Ce<sub>4</sub>NpO<sub>10</sub> in I4/mmm | r2SCAN | computed smallest valence-to-conduction band separation at the same k-point 0.35 eV | computed band-gap energy (incl. SOC) 0.17 eV
ZnMnSi2O6 in C2/c | HSE06 | computed smallest valence-to-conduction band separation at the same k-point 3.94 eV
Cs2NaLi4SbTe2 in P4/nmm | HSE06+D3 | computed smallest valence-to-conduction band separation at the same k-point 1.79 eV | computed band-gap energy (incl. SOC) 1.57 eV | mass density 4.33 g/cm³ | decomposition energy (negative if stable) 30 meV/atom
AlCrO<sub>3</sub> in R-3 | HSE06 | computed smallest valence-to-conduction band separation at the same k-point 5.36 eV
Rb<sub>2</sub>In<sub>4</sub>O<sub>7</sub> in P-31m | HSE06 | computed smallest valence-to-conduction band separation at the same k-point 3.06 eV | computed band-gap energy (incl. SOC) 3.02 eV
Ag4(SeO4)I2 in Pna21 | HSE06 | computed smallest valence-to-conduction band separation at the same k-point 2.11 eV | computed band-gap energy (incl. SOC) 2.04 eV | computed E<sub>g</sub>^dir (with SOC) 2.05 eV
Ag<sub>2</sub>InBS<sub>4</sub> in I-4 | HSEsol | computed smallest valence-to-conduction band separation at the same k-point 2.40 eV | computed band-gap energy (incl. SOC) 2.13 eV | mass density 4.98 g/cm³ | decomposition energy (negative if stable) 12 meV/atom
Gd3ReO7 in Cmcm | HSE06 | computed smallest valence-to-conduction band separation at the same k-point 1.65 eV